Simulation summary

Compound	Space group	Case	Method	Remark	Result
MgSe2 (110) [Pa-3]/CaMg2N2 (0001) [P-3m1]	-	-	r2SCAN+rVV10	-	separation work 1.01 J/m2; shortest film–substrate distance 1.93 angstrom; interface dipole Δ 1.43 eV
Na8GeAs4	Fd-3m	As vacancy	r2SCAN with HSE06 band edges	-	double donor level (+2/+1) above Ev 0.13 eV; double donor level (+2/+1) below Ec 0.57 eV; donor level (+1/0) above Ev 0.69 eV; donor level (+1/0) below Ec 0.02 eV
Sr2CoSi2O7	P-421m	-	r2SCAN+U	-	elastic constant C11 155 GPa; elastic constant C12 82.9 GPa; elastic constant C13 61.3 GPa; elastic constant C33 149 GPa; elastic constant C44 40.5 GPa; elastic constant C66 51.7 GPa
rhombohedral ZnInGaO4	R3m	Y at the Ga position (YGa), growth conditions giving the lowest defect formation energy	r2SCAN with HSE06 band edges	-	E_f(q = 0, EF = E_VBM) 1.20 eV
tetragonal Sr2Zn3As2O2	I4/mmm	-	HSE06	-	theoretical min. direct gap 1.55 eV; theoretical energy gap including spin-orbit interaction 1.40 eV
monoclinic InSbO4	P2_1/c	T/K = 300	r2SCAN	-	frequency at 50% cumulative lattice thermal conductivity 81 cm-1; frequency at 90% cumulative lattice thermal conductivity 195 cm-1
monoclinic C2N2Se4	P2_1/c	-	HSE06+D3(BJ)	-	theoretical minimum direct band gap 2.846 eV; directionally averaged hole effective mass (harmonic mean) 1.372 m₀
SbF5	I4/m	-	r2SCAN+rVV10	-	theoretical band gap 4.75 eV
Ba2AuAl3	Fmmm	-	r2SCAN	-	nearest-neighbour Au–Al distance 2.57 angstrom; nearest-neighbour Ba–Au distance 3.60 angstrom; nearest-neighbour Ba–Al distance 3.62 angstrom
rhombohedral TeSe2	R-3m	Cu interstitial (Cu_i)	HSE06	-	donor level (+1/0) above Ev 0.41 eV; donor level (+1/0) below Ec 0.00 eV
glassy Sn0.42Zn0.27Al0.25Ga0.06O1.57	-	-	r2SCAN+rVV10	a learned potential made the glass	mass per unit volume 5.548 g/cm³; Young's modulus 121.251 GPa; average cation coordination number 5.069; mean nearest-neighbour bond distance 1.979 angstrom; formation energy per atom -2.084 eV atom⁻¹
orthorhombic NbMoW	Imma	-	r2SCAN	-	crystal density 11.95 g/cm³; average distance from each atom to its closest neighbor 2.777 angstrom; a-axis lattice constant 5.229 angstrom; unit-cell edge length b 5.311 angstrom; c-axis lattice parameter 7.456 angstrom; mean distance d_avg of the 6 nearest atoms from the Mo site 2.629 angstrom